Calculated properties

Task: estimate the r²SCAN+rVV10 result for C7H8O3S in P2_12_12_1.
Answer: energy separation ΔE to the next valence band 0.00 eV

Task: estimate the HSE06 result for the (111) facet of SrGa2B2O7 in Cmcm (outermost layer half a plane of O, subsurface GaB, O, half a plane of O and O, from the bulk band edges).
Answer: surface electron affinity (EA) 2.94 eV

Q: What does r²SCAN give for Zr8Sb in I4/mmm?
A: The number of electrons in occupied 4d states per Zr atom is 3.1, the centroid of the occupied Zr 4d PDOS (EF = 0) is -1.43 eV, the number of electrons in occupied 5s states per Sb atom is 1.5, the centroid of the occupied Sb 5s PDOS (EF = 0) is -10.45 eV, the number of electrons in occupied 5p states per Sb atom is 3.7 and the centroid of the occupied Sb 5p PDOS (EF = 0) is -3.92 eV.

Task: estimate the r²SCAN+rVV10 result for TiSb3S8 in R-3m (evaluated at temperature T = 600 K) (remark: metallic, and in good metals electrons carry most of the heat; the lattice part leaves out scattering by electrons, so may be too high).
Answer: phonon thermal conductivity 2.6 W/mK, lattice thermal conductivity without isotope scattering 2.6 W/mK, phonon thermal conductivity for a grain size of 100 nm 1.9 W/mK, phonon thermal diffusivity Dph 1.5 mm²/s, CV 1.77 MJ/(m³ K) and heat-capacity-weighted anharmonic linewidth-to-frequency ratio in percent 6.9

Task: estimate the r²SCAN result for CuCrTaS4 in Imma (remark: metallic, and in good metals electrons carry most of the heat).
Answer: B/G ratio 2.38, vl 5.30 km/s, transverse speed of sound 2.75 km/s, vm 3.08 km/s, ΘD 352 K and κph,min 0.88 W/mK

Task: estimate the r²SCAN result for LaY2RhAl3Si2 in Amm2.
Answer: Vzz at the Rh nucleus 3.11 ×10²¹ V/m², EFG asymmetry (Rh) 0.21, Vzz at the Si nucleus -3.89 ×10²¹ V/m² and EFG asymmetry (Si) 0.31

Q: What does r²SCAN with spin–orbit coupling give for hole transport in Ba2ZnUO6 in Fm-3m?
A: The largest ratio of power factor to scattering time at 300 K is 21 ×10¹⁰ W/(m K² s), the largest ratio of power factor to scattering time at 600 K is 45 ×10¹⁰ W/(m K² s) and the largest ratio of power factor to scattering time at 900 K is 54 ×10¹⁰ W/(m K² s).

Task: estimate the r²SCAN+rVV10 result for Tl3InCr2Se6 in C2/m.
Answer: E_f -0.68 eV per atom

Task: estimate the LDA result for C20H14N2 in P-1 (remark: doubtful).
Answer: mh* (harmonic average over directions) 3.210 m₀

Q: What does r²SCAN with spin–orbit coupling give for electrons in K2Ba3Cu2Sb2S10 in C2/m?
A: The Seebeck coefficient S at T = 600 K and doping concentration 1e+18 cm⁻³ is -671 μV K⁻¹, the Seebeck coefficient S at T = 600 K and doping concentration 1e+19 cm⁻³ is -473 μV K⁻¹, the Seebeck coefficient S at T = 600 K and doping concentration 1e+20 cm⁻³ is -278 μV K⁻¹ and the Seebeck coefficient S at T = 600 K and doping concentration 1e+21 cm⁻³ is -99 μV K⁻¹.

Q: What does SOGGA give for the (001) facet of LaIrIn4 in Pmma (t_film = 22.3 Å)?
A: The DOS near EF (about ±0.2 eV) is 0.333 states/eV per atom.

Q: What does r²SCAN give for BaAgGa11 in C2/m?
A: The spectral width of the hyperbolic regime is 0.00 eV and the average interband dielectric loss factor ε″ over the 800–2500 nm band is 90.

Task: estimate the r²SCAN shifted to the HSE06 gap result for LiSr2TcN4 in P21/m.
Answer: static refractive index n(0) 2.46, electronic dielectric constant 6.06, n(589 nm) 2.65, long-wavelength birefringence 0.076, refractive-index anisotropy at 589 nm 0.099 and photon energy hν at the 1 per micron onset of direct absorption 2.75 eV

Task: estimate the r²SCAN result for EuCo2Ga3 in Cmcm.
Answer: DOS(EF) 0.63 per eV per atom

Q: What does r²SCAN give for Rb2YZn3F12 in R-3m?
A: The total magnetic moment per atom is 0.00 Bohr magnetons per atom.

Q: What does r²SCAN give for Au13Ga5 in Pm?
A: The mean atoms-in-molecules (AIM) charge on Au is -0.26 e and the mean atoms-in-molecules (AIM) charge on Ga is 0.67 e.